Cu3 Pd4 Zn1 (I4/mmm)
functional: DFT-r2SCAN
ε2 at 3 eV excluding the intraband (Drude) term: 9.6
ε2 at 5 eV excluding the intraband (Drude) term: 5.7

O6 Ru1 Sc1 Sr1 (P312)
functional: DFT-r2SCAN
ε2 at 3 eV excluding the intraband (Drude) term: 3.3
ε2 at 5 eV excluding the intraband (Drude) term: 0.14